DFT results

We ran r2SCAN+U on NiGeF$_6$ [R$\bar{3}$, rhombohedral] and found that its largest sphere-integrated spin magnetic moment is 1.77 μ_B.
When LaPuPd$_2$As$_2$O$_2$ [P4mm, tetragonal] is calculated with r2SCAN, the largest sphere-integrated spin magnetic moment is 4.35 μ_B.
When Y6PuO12 [R-3] is calculated with r2SCAN+U, the largest sphere-integrated spin magnetic moment is 2.14 μ_B.
We ran r2SCAN on GGG (Gd$_3$Ga$_5$O$_{12}$) [Ia$\bar{3}$d, cubic] and found that its largest sphere-integrated spin magnetic moment is 6.88 μ_B and its energy of the lowest competing magnetic order relative to the lowest altermagnetic order is 0.0 meV per magnetic atom.
We ran r2SCAN+rVV10 on MgMnSb$_2$S$_4$Br$_2$ [C2/m, monoclinic] and found that its largest sphere-integrated spin magnetic moment is 4.30 μ_B.
When AmS$_2$Cl$_2$ [C2/m, monoclinic] is calculated with r2SCAN+rVV10, the largest sphere-integrated spin magnetic moment is 5.67 μ_B.
When CaCuTeO$_5$ [C2/c, monoclinic] is calculated with r2SCAN+U, the largest sphere-integrated spin magnetic moment is 0.71 μ_B.
When Ti$_2$VIr [P4/mmm, tetragonal] is calculated with r2SCAN, the largest sphere-integrated spin magnetic moment is 1.58 μ_B.
When PuCoC$_2$ [Amm2, orthorhombic] is calculated with r2SCAN, the largest sphere-integrated spin magnetic moment is 4.48 μ_B.
We ran r2SCAN on EuPdSb [Pnma] and found that its largest sphere-integrated spin magnetic moment is 6.76 μ_B and its energy of the lowest competing magnetic order relative to the lowest altermagnetic order is -2.7 meV per magnetic atom.
We ran r2SCAN on Ca$_2$Mn$_2$O$_2$SeS [Cm, monoclinic] and found that its largest sphere-integrated spin magnetic moment is 3.75 μ_B.
We ran r2SCAN on Na$_2$ThNpN$_4$ [P2/m, monoclinic] and found that its largest sphere-integrated spin magnetic moment is 1.12 μ_B.
When dicalcium manganate (Ca$_2$MnO$_4$) [Cmce, orthorhombic] is calculated with r2SCAN+U, the largest sphere-integrated spin magnetic moment is 2.49 μ_B, the average spin splitting in the highest 1 eV of occupied states is 0.028 eV, the mean spin splitting ⟨ΔE$_s$⟩ of the empty bands (lowest 1 eV) is 0.020 eV and the energy of the lowest competing magnetic order relative to the lowest altermagnetic order is 0.0 meV per magnetic atom. Measurements on Ca2MnO4 (K2NiF4 type) find an ordered moment of 2 μB (for Mn, neutron diffraction).
We ran r2SCAN on HfZr$_2$Co$_2$Pd$_2$As$_4$ [Pm, monoclinic] and found that its largest sphere-integrated spin magnetic moment is 0.85 μ_B.
We ran r2SCAN on MnCo$_5$Zn$_2$ [I4/mmm, tetragonal] and found that its largest sphere-integrated spin magnetic moment is 3.20 μ_B.
When Ti3Pd2Pt [P4/mmm] is calculated with r2SCAN, the largest sphere-integrated spin magnetic moment is 0.64 μ_B.
When PuIn$_3$ [Pm$\bar{3}$m, cubic] is calculated with r2SCAN, the largest sphere-integrated spin magnetic moment is 5.30 μ_B.
We ran r2SCAN on Li$_2$CaUSe$_4$ [P2/m, monoclinic] and found that its largest sphere-integrated spin magnetic moment is 2.00 μ_B.
When SrFePtO$_6$ [P312, trigonal] is calculated with r2SCAN, the largest sphere-integrated spin magnetic moment is 2.14 μ_B.
We ran r2SCAN+U on Ba$_3$Pu$_2$O$_7$ [C2/m, monoclinic] and found that its largest sphere-integrated spin magnetic moment is 3.55 μ_B.